Computed values

r²SCAN+U predicts that CaScPuO6 (P-31c) has a magnetic moment of 0.1 μB/atom.

r²SCAN+U gives kagome-staircase manganese orthovanadate (remark: the magnetic order is undecided) a magnetic moment of 0.4 μB/atom.

r²SCAN+rVV10 predicts that V2MoO8 (C2/m) has a magnetic moment of 0.0 μB/atom.

r²SCAN+U predicts that NpV2O6 (C2/m) has a magnetic moment of 0.6 μB/atom.